Computed values

Formula; Symmetry; Method; Result
RbLuMgF6; #216; r2SCAN+rVV10; "density 4.72 g/cm³; energy above competing phases 83 meV/atom; cohesive energy 5.30 eV/atom"
La2CBr; #164; DFT-r2SCAN; "root-mean-square Fermi velocity 4.13 10⁵ m/s; ratio of the middle to the lowest plasma frequency 1.7"
Li4ZrPt3Au2; #123; DFT-r2SCAN; "share of sunlight that a flat surface absorbs 34 %; plasmonic quality −ε1/ε2 at 633 nm 0.49; reflectance at 633 nm 61 %; transmittance of daylight through a film 10 nm thick 29 %; contrast of the reflectance between polarisations at 633 nm 14 points; ratio of the second-greatest to the greatest of the three principal plasma energies 0.89"
BaSrSi; #62; DFT-r2SCAN; formation energy -0.47 eV/atom